PBEsol gives CaC2-I in I4/mmm (pressure: 10 GPa) an elastic constant C11 of 159.1 GPa, an elastic constant C12 of 82.56 GPa, an elastic constant C13 of 23.43 GPa, an elastic constant C33 of 368.1 GPa and an elastic constant C44 of -3.32 GPa. PBEsol gives CaAuP in F-43m (remark: doubtful: the cell is unstable against strain in DFT) an elastic constant C11 of 99.75 GPa, an elastic constant C12 of 61.58 GPa and an elastic constant C44 of -6.10 GPa. LDA predicts that SnMoSe4 in I-4 has an elastic constant C11 of 28.67 GPa, an elastic constant C12 of 14.54 GPa, an elastic constant C13 of 17.31 GPa, an elastic constant C33 of 35.70 GPa and an elastic constant C44 of -11.53 GPa. SevenNet-l3i5 (machine-learned potential) gives LiN3 in R-3m (remark: doubtful: the cell is unstable against strain in DFT) an elastic constant C11 of 46.80 GPa, an elastic constant C12 of 16.15 GPa, an elastic constant C13 of 17.55 GPa, an elastic constant C33 of 140.4 GPa and an elastic constant C44 of 1.24 GPa. PET-MAD-S 1.6 (machine-learned potential) gives SnCu2 in I4/mmm an elastic constant C11 of 90.02 GPa, an elastic constant C12 of 92.17 GPa, an elastic constant C13 of 83.13 GPa, an elastic constant C33 of 226.0 GPa and an elastic constant C44 of 47.12 GPa. SevenNet-0 (machine-learned potential) predicts that PdTi in P4/mmm (on the lattice of PdCd) has an elastic constant C11 of 71.08 GPa, an elastic constant C12 of 85.59 GPa, an elastic constant C13 of 90.92 GPa, an elastic constant C33 of 115.2 GPa and an elastic constant C44 of 6.79 GPa. PET-OMAD-S (machine-learned potential) predicts that YTl in R-3m has an elastic constant C11 of 55.06 GPa, an elastic constant C12 of 58.41 GPa and an elastic constant C44 of 38.15 GPa. PET-OMat-S (machine-learned potential) predicts that RhCuIn2 in P4/mmm has an elastic constant C11 of 103.3 GPa, an elastic constant C12 of 104.9 GPa, an elastic constant C13 of 102.0 GPa, an elastic constant C33 of 113.7 GPa and an elastic constant C44 of 45.93 GPa. PET-OMat-S (machine-learned potential) predicts that MoRu2Pt2Al4 in P3m1 has an elastic constant C11 of 153.0 GPa, an elastic constant C12 of 146.1 GPa, an elastic constant C13 of 129.4 GPa, an elastic constant C33 of 190.4 GPa and an elastic constant C44 of 31.73 GPa. PBE predicts that AgYS2 in R-3m (keeping the NaYS2 lattice) has an elastic constant C11 of 99.10 GPa, an elastic constant C12 of 39.57 GPa, an elastic constant C13 of 26.14 GPa, an elastic constant C33 of 55.64 GPa and an elastic constant C44 of -15.91 GPa. MACE-MPA-0 (machine-learned potential) gives In2BAs2Sb in I-4m2 (remark: doubtful: it relaxed to a cell whose proportions differ from the given one's by over 8%) an elastic constant C11 of 59.87 GPa, an elastic constant C12 of 34.21 GPa, an elastic constant C13 of 61.08 GPa, an elastic constant C33 of 94.69 GPa and an elastic constant C44 of -0.86 GPa. PET-MAD-S 1.6 (machine-learned potential) predicts that HfGa2 in P6/mmm (remark: doubtful: it relaxed to a cell whose proportions differ from the given one's by over 8%) has an elastic constant C11 of 87.67 GPa, an elastic constant C12 of 98.08 GPa, an elastic constant C13 of 74.87 GPa, an elastic constant C33 of 120.5 GPa and an elastic constant C44 of 81.79 GPa. PBEsol+D3 predicts that CuAlSe2 in R-3m has an elastic constant C11 of 100.3 GPa, an elastic constant C12 of 30.44 GPa, an elastic constant C13 of 37.23 GPa, an elastic constant C33 of 260.9 GPa and an elastic constant C44 of -4.37 GPa. PET-OMAD-S (machine-learned potential) predicts that ZnAgSb in F-43m has an elastic constant C11 of 70.59 GPa, an elastic constant C12 of 75.94 GPa and an elastic constant C44 of 1.78 GPa. PBEsol predicts that VTaCP in P-6m2 (remark: doubtful: the cell is unstable against strain in DFT) has an elastic constant C11 of 188.5 GPa, an elastic constant C12 of 238.2 GPa, an elastic constant C13 of 50.74 GPa, an elastic constant C33 of 563.9 GPa and an elastic constant C44 of 56.30 GPa. PET-OMAD-S (machine-learned potential) predicts that BAlP2 in P3m1 has an elastic constant C11 of 156.0 GPa, an elastic constant C12 of 49.80 GPa, an elastic constant C13 of 73.81 GPa, an elastic constant C33 of 241.2 GPa and an elastic constant C44 of -32.96 GPa. PET-MAD-S 1.6 (machine-learned potential) gives TiNbGe in P3m1 (remark: doubtful: it relaxed to a cell whose proportions differ from the given one's by over 8%) an elastic constant C11 of 143.1 GPa, an elastic constant C12 of 100.4 GPa, an elastic constant C13 of 116.3 GPa, an elastic constant C33 of 193.6 GPa and an elastic constant C44 of 37.35 GPa. PBEsol gives Ta3TiC2 in P3m1 (remark: doubtful: the cell is unstable against strain in DFT) an elastic constant C11 of 442.6 GPa, an elastic constant C12 of 162.7 GPa, an elastic constant C13 of 110.2 GPa, an elastic constant C33 of 461.5 GPa and an elastic constant C44 of -612.9 GPa. PBEsol gives Ta3Ni in Pm-3m (remark: doubtful: the cell is unstable against strain in DFT) an elastic constant C11 of 149.4 GPa, an elastic constant C12 of 233.8 GPa and an elastic constant C44 of 62.48 GPa. PET-OMat-S (machine-learned potential) predicts that LaSi2 in I4/mmm (remark: doubtful: the cell is unstable against strain in DFT) has an elastic constant C11 of 78.30 GPa, an elastic constant C12 of 40.05 GPa, an elastic constant C13 of 3.15 GPa, an elastic constant C33 of 219.2 GPa and an elastic constant C44 of -27.56 GPa. vdW-DF gives CaMo2As2 in I4/mmm (remark: doubtful: the cell is unstable against strain in DFT) an elastic constant C11 of 98.36 GPa, an elastic constant C12 of 120.5 GPa, an elastic constant C13 of 59.68 GPa, an elastic constant C33 of 110.4 GPa and an elastic constant C44 of -16.15 GPa. PBEsol predicts that YSi2 in I4/mmm (remark: doubtful: the cell is unstable against strain in DFT) has an elastic constant C11 of 106.2 GPa, an elastic constant C12 of 48.55 GPa, an elastic constant C13 of 14.61 GPa, an elastic constant C33 of 270.4 GPa and an elastic constant C44 of -50.41 GPa. PET-OMat-S (machine-learned potential) predicts that bct In has an elastic constant C11 of 55.83 GPa, an elastic constant C12 of 18.16 GPa, an elastic constant C13 of 30.97 GPa, an elastic constant C33 of 48.75 GPa and an elastic constant C44 of 22.04 GPa. Experimentally, it has a C11 of 44.5 GPa (single crystal, 293 K), a C12 of 39.5 GPa (single crystal, 293 K), a C13 of 40.5 GPa (single crystal, 293 K), a C33 of 44.6 GPa (tetragonal, In type) and a C44 of 6.6 GPa (tetragonal). MACE-MPA-0 (machine-learned potential) predicts that RuIrGeSi in P4mm has an elastic constant C11 of 403.3 GPa, an elastic constant C12 of 173.4 GPa, an elastic constant C13 of 217.1 GPa, an elastic constant C33 of 233.1 GPa and an elastic constant C44 of -87.32 GPa.